First-principles data

r2SCAN + SOC gives BaSnPoO6 [P312] a r2SCAN band gap with spin-orbit coupling of 2.12 eV.

r2SCAN + SOC predicts that AcOsH5 [Cmcm] has a r2SCAN band gap with spin-orbit coupling of 1.65 eV.

r2SCAN + SOC gives bikitaite (LiAlSi2O6·H2O) [P1] a r2SCAN band gap with spin-orbit coupling of 5.65 eV.

r2SCAN + SOC gives MgSb2F8 [C2/m] a r2SCAN band gap with spin-orbit coupling of 4.43 eV.

r2SCAN + SOC gives CdAlAsSe [R3m] a r2SCAN band gap with spin-orbit coupling of 1.56 eV.

r2SCAN + SOC predicts that K3YSi2O7 [P6_3/mmc] has a r2SCAN band gap with spin-orbit coupling of 4.17 eV.

r2SCAN + SOC gives Ag2W2O7 [C2/m] a r2SCAN band gap with spin-orbit coupling of 2.07 eV.

r2SCAN + SOC gives stannite-type CuZn2InSe4 a r2SCAN band gap with spin-orbit coupling of 0.65 eV.